Computed values

Crystal; Space group; Theory; Plasma energy [eV]; Root-mean-square Fermi velocity [×10⁵ m/s]; Interconnect figure of merit ρλ [×10⁻¹⁶ Ω m²]; Minimum unscreened plasma frequency [eV]; Largest principal plasma frequency [eV]; Resistivity scaling figure of merit ρλ for the best axis [×10⁻¹⁶ Ω m²]
Sc4RuPd; P4/mmm, #123; r²SCAN; 2.81; 2.82; 21.0; 1.45; 3.28; 15.8
ScZn4Al; C2/m, #12; r²SCAN; 5.85; 8.50; 12.6; 5.25; 6.90; 10.1
MgRhGe; Pnma, #62; r²SCAN; 4.30; 5.55; 15.5; 3.35; 5.41; 10.2
CaAg2RhF8; P2/m, #10; r²SCAN; 0.71; 0.98; 111; 0.43; 0.97; 72.8
TlYbInTe3; Cmcm, #63; r²SCAN+rVV10; 0.93; 1.53; 152; 0.67; 1.28; 81.1
TbTi2Ga4; I4/mmm, #139; r²SCAN; 2.64; 3.05; 23.6; 2.43; 3.02; 19.6
ScNiB3; Cmcm, #63; r²SCAN; 2.90; 3.99; 25.9; 2.54; 3.36; 21.1
Sc2RhGa3; P6_3/mmc, #194; r²SCAN; 1.97; 3.11; 43.0; 1.56; 2.61; 26.0